* rock-salt PbSe: r2SCAN+rVV10 and r2SCAN strongest Raman line efficiency 0 ×10⁻⁹ per cm per sr, total Raman efficiency 0 ×10⁻⁹ per cm per sr, mean electronic permittivity 17.59 [observed: electronic permittivity = 25.2 (298 K)]